DFT results

Compound & Symmetry & Theory & Result \\
\hline
CsK3Na2Sb2 & P3m1 & r²SCAN+rVV10 & average QTAIM atomic volume of Cs 44.5 Å^3; average QTAIM atomic volume of K 26.2 Å^3; average QTAIM atomic volume of Na 14.2 Å^3; average QTAIM atomic volume of Sb 78.8 Å^3 \\
Ni$_{2}$YGe$_{2}$ & I4/mmm, tetragonal & r²SCAN & average QTAIM atomic volume of Y 15.2 Å^3; average QTAIM atomic volume of Ni 14.0 Å^3; average QTAIM atomic volume of Ge 18.2 Å^3 \\
C$_{2}$H$_{12}$N$_{2}$O$_{16}$S$_{3}$U$_{2}$ & P1, triclinic & r²SCAN+rVV10 & average QTAIM atomic volume of N 13.1 Å^3; average QTAIM atomic volume of H 4.4 Å^3; average QTAIM atomic volume of U 14.6 Å^3; average QTAIM atomic volume of C 10.0 Å^3; average QTAIM atomic volume of S 3.5 Å^3; average QTAIM atomic volume of O 15.8 Å^3 \\
Ga$_{3}$Pt$_{2}$PdMg$_{3}$ & P-62m, hexagonal & r²SCAN & average QTAIM atomic volume of Mg 5.6 Å^3; average QTAIM atomic volume of Pd 22.4 Å^3; average QTAIM atomic volume of Pt 28.4 Å^3; average QTAIM atomic volume of Ga 16.9 Å^3 \\
VMn2Rh & P4/mmm & r²SCAN & average QTAIM atomic volume of V 11.8 Å^3; average QTAIM atomic volume of Mn 12.3 Å^3; average QTAIM atomic volume of Rh 18.6 Å^3 \\
InNbRh$_{2}$ & I4/mmm, tetragonal & r²SCAN & average QTAIM atomic volume of Rh 17.8 Å^3; average QTAIM atomic volume of Nb 13.4 Å^3; average QTAIM atomic volume of In 15.2 Å^3 \\
Pa$_{2}$O$_{2}$Se & P-3m1, trigonal & r²SCAN & average QTAIM atomic volume of Pa 19.9 Å^3; average QTAIM atomic volume of O 11.5 Å^3; average QTAIM atomic volume of Se 26.7 Å^3 \\
Ni$_{8}$Fe$_{2}$Ge & C2/m, monoclinic & r²SCAN & average QTAIM atomic volume of Fe 10.3 Å^3; average QTAIM atomic volume of Ni 11.0 Å^3; average QTAIM atomic volume of Ge 12.8 Å^3 \\
Ni$_{2}$La$_{6}$Ge & Immm, orthorhombic & r²SCAN & average QTAIM atomic volume of La 29.0 Å^3; average QTAIM atomic volume of Ni 22.9 Å^3; average QTAIM atomic volume of Ge 37.9 Å^3 \\
Y2IrPt3Al4 & P-4m2 & r²SCAN & average QTAIM atomic volume of Y 15.3 Å^3; average QTAIM atomic volume of Ir 27.0 Å^3; average QTAIM atomic volume of Pt 32.3 Å^3; average QTAIM atomic volume of Al 6.6 Å^3 \\
Li2Pr2Ge3 & Cmcm & r²SCAN & average QTAIM atomic volume of Li 3.5 Å^3; average QTAIM atomic volume of Pr 22.8 Å^3; average QTAIM atomic volume of Ge 31.4 Å^3 \\
Hg$_{3}$Tl$_{2}$Se$_{4}$ & C2/c, monoclinic & r²SCAN+rVV10 & average QTAIM atomic volume of Tl 29.1 Å^3; average QTAIM atomic volume of Hg 24.7 Å^3; average QTAIM atomic volume of Se 29.3 Å^3 \\
Er$_{2}$PrRb$_{3}$S$_{6}$ & C2/m, monoclinic & r²SCAN+rVV10 & average QTAIM atomic volume of Rb 27.3 Å^3; average QTAIM atomic volume of Pr 19.8 Å^3; average QTAIM atomic volume of Er 15.1 Å^3; average QTAIM atomic volume of S 32.8 Å^3 \\
Zr7Ni10 & Cmce & r²SCAN & average QTAIM atomic volume of Zr 13.7 Å^3; average QTAIM atomic volume of Ni 16.1 Å^3 \\
Au$_{2}$NiTe$_{2}$ & Ibam, orthorhombic & r²SCAN & average QTAIM atomic volume of Ni 11.3 Å^3; average QTAIM atomic volume of Au 22.2 Å^3; average QTAIM atomic volume of Te 24.6 Å^3 \\
Sn$_{4}$Cu$_{3}$PtSr$_{2}$ & P-4m2, tetragonal & r²SCAN & average QTAIM atomic volume of Sr 19.4 Å^3; average QTAIM atomic volume of Pt 26.5 Å^3; average QTAIM atomic volume of Cu 18.4 Å^3; average QTAIM atomic volume of Sn 26.0 Å^3 \\
Ir$_{2}$Ti$_{4}$O & Fd-3m, cubic & r²SCAN & average QTAIM atomic volume of Ti 9.7 Å^3; average QTAIM atomic volume of Ir 24.3 Å^3; average QTAIM atomic volume of O 10.3 Å^3 \\
Ga$_{2}$Pd$_{5}$Zr & I4/mmm, tetragonal & r²SCAN & average QTAIM atomic volume of Zr 12.8 Å^3; average QTAIM atomic volume of Pd 17.0 Å^3; average QTAIM atomic volume of Ga 11.8 Å^3 \\
Zn$_{3}$Sr$_{4}$Sb$_{8}$ & I-42m, tetragonal & r²SCAN+rVV10 & average QTAIM atomic volume of Sr 20.1 Å^3; average QTAIM atomic volume of Zn 16.9 Å^3; average QTAIM atomic volume of Sb 37.5 Å^3 \\
PrPS$_{4}$ & I4$_{1}$/acd, tetragonal & r²SCAN & average QTAIM atomic volume of Pr 20.0 Å^3; average QTAIM atomic volume of P 10.0 Å^3; average QTAIM atomic volume of S 29.5 Å^3 \\
LaGeSi & I-4m2 & r²SCAN & average QTAIM atomic volume of La 22.9 Å^3; average QTAIM atomic volume of Ge 23.8 Å^3; average QTAIM atomic volume of Si 22.2 Å^3 \\
C$_{13}$H$_{13}$BrCuN$_{2}$O$_{2}$ & P-1, triclinic & r²SCAN+rVV10 & average QTAIM atomic volume of N 11.7 Å^3; average QTAIM atomic volume of H 6.0 Å^3; average QTAIM atomic volume of Cu 12.2 Å^3; average QTAIM atomic volume of C 9.7 Å^3; average QTAIM atomic volume of O 15.4 Å^3; average QTAIM atomic volume of Br 39.8 Å^3 \\
MgSi & Cmcm, orthorhombic & r²SCAN & average QTAIM atomic volume of Mg 6.8 Å^3; average QTAIM atomic volume of Si 30.5 Å^3 \\
TaTi$_{4}$N$_{4}$ & I4/m, tetragonal & r²SCAN & average QTAIM atomic volume of Ti 8.7 Å^3; average QTAIM atomic volume of Ta 16.5 Å^3; average QTAIM atomic volume of N 11.1 Å^3 \\
Pu$_{2}$AgLi$_{3}$S$_{6}$ & C2/m, monoclinic & r²SCAN & average QTAIM atomic volume of Li 3.9 Å^3; average QTAIM atomic volume of Ag 19.0 Å^3; average QTAIM atomic volume of Pu 18.3 Å^3; average QTAIM atomic volume of S 28.9 Å^3 \\
Al$_{4}$AuPdCa$_{2}$ & Amm2, orthorhombic & r²SCAN & average QTAIM atomic volume of Ca 14.0 Å^3; average QTAIM atomic volume of Pd 33.2 Å^3; average QTAIM atomic volume of Au 36.6 Å^3; average QTAIM atomic volume of Al 15.7 Å^3 \\
ordered InAs$_{0.25}$P$_{0.75}$ & P-43m, cubic & r²SCAN+rVV10 & average QTAIM atomic volume of In 21.9 Å^3; average QTAIM atomic volume of As 31.8 Å^3; average QTAIM atomic volume of P 29.9 Å^3 \\
C$_{7}$H$_{6}$Cl$_{2}$N$_{2}$S & P-1, triclinic & r²SCAN+rVV10 & average QTAIM atomic volume of C 9.6 Å^3; average QTAIM atomic volume of H 4.6 Å^3; average QTAIM atomic volume of N 14.9 Å^3; average QTAIM atomic volume of S 31.4 Å^3; average QTAIM atomic volume of Cl 28.2 Å^3 \\
La6Au2ON & P21/c & r²SCAN+rVV10 & average QTAIM atomic volume of La 24.8 Å^3; average QTAIM atomic volume of Au 37.2 Å^3; average QTAIM atomic volume of O 13.9 Å^3; average QTAIM atomic volume of N 15.3 Å^3 \\
Tc$_{2}$AgCsO$_{8}$ & C2/m, monoclinic & r²SCAN & average QTAIM atomic volume of Cs 35.4 Å^3; average QTAIM atomic volume of Ag 18.5 Å^3; average QTAIM atomic volume of Tc 10.9 Å^3; average QTAIM atomic volume of O 16.9 Å^3 \\
Nb2Ru2Zn & Cmcm & r²SCAN & average QTAIM atomic volume of Nb 13.8 Å^3; average QTAIM atomic volume of Ru 18.0 Å^3; average QTAIM atomic volume of Zn 12.7 Å^3 \\
GaCo$_{2}$Sr & R-3m, rhombohedral & r²SCAN & average QTAIM atomic volume of Sr 21.9 Å^3; average QTAIM atomic volume of Co 19.1 Å^3; average QTAIM atomic volume of Ga 21.2 Å^3 \\